{"compound": "Ba2SrC6F5", "space_group": "P63/mmc", "method": "r²SCAN", "smallest principal value of ħω_p [eV]": 0.09, "plasma frequency anisotropy ωp,mid/ωp,max along the principal axes": 1, "α_sol (flat surface) [%]": 54, "visible light transmission (VLT) at 10 nm film thickness [%]": 98, "quasi-static Q_LSPR (−ε1/ε2) at 633 nm": 0.00, "reflectance at 633 nm [%]": 57}
{"compound": "triclinic Sc3ZrMn8", "space_group": "#1", "method": "r²SCAN", "average Sc Bader charge [e]": 1.43, "average Zr Bader charge [e]": 1.13, "average Mn Bader charge [e]": -0.68}